Ba3MgS3Te2 (P63/m), temperature: 600, bands: hse06, doping: 19 by Boltzmann transport at a constant relaxation time (r2SCAN's bands fitted to HSE06's, with spin-orbit coupling) => thermopower at n = 10¹⁹ cm⁻³ and T = 600 K within the constant scattering time approximation -425 μV/K, conductivity mass of electrons (n = 10¹⁹ cm⁻³, T = 600 K) 0.16 mₑ, N_v*K* for 10¹⁹ electrons/cm³ at T = 600 K 24.4, n-type PF_max (600 K, τ = 10 fs) 89.6 μW/(cm K²), doping-optimised n-type power factor along the most favourable axis at 600 K for a 10 fs scattering time 268.7 μW/(cm K²), n-type power factor anisotropy at 600 K (best-axis peak over worst-axis value at the same doping) 1000